DFT results

- InCr4GeC2 (No. 194): DFT (r2SCAN) unit cell volume 205.1 Å³, number of formula units Z 2
- Pd-In compound Pd5In2 (No. 62): DFT (r2SCAN) unit cell volume 453.6 Å³, number of formula units Z 4
- distorted inverse spinel lithium copper vanadate: r²SCAN+U cell volume (Z = 4) 283.6 Å³
- Zr-Ni compound ZrNi5 (No. 216): DFT-LDA cell volume V 279.7 Å³, number of atoms in the cell 24
- zinc germanium dinitride (ZnGeN2) (No. 160): DFT (PBE) volume of the unit cell (hexagonal axes) 143.5 Å³, number of formula units Z 3
- Ta-Mn-Au compound TaMnAu6 (No. 12): PET-OMat-S (machine-learned potential) cell volume (16 atoms) 279.3 Å³
- Mn-Fe-Ni compound MnFe3Ni6 (No. 11): PET-OMat-S (machine-learned potential) cell volume V 225.6 Å³, number of atoms in the cell 20
- titanium iridium germanide Ti6IrGe2 (No. 189): DFT (r2SCAN) unit cell volume 147.5 Å³, number of formula units Z 1
- barium nickel boride BaNi12B6 (No. 166): DFT (r2SCAN) cell volume (hexagonal axes, Z = 3) 592.8 Å³, volume per atom 10.40 Å³
- Ca2TeSeO6 (No. 6): SevenNet-l3i5 (machine-learned potential) unit-cell volume (10 atoms) 150.4 Å³
- yttrium cobalt arsenide Y9Co2As4 (No. 127): DFT (PBE) volume of the conventional unit cell 702.6 Å³, number of atoms in the cell 30
- YLuO3 (P3m1): DFT (PBEsol) unit cell volume 63.56 Å³, number of formula units Z 1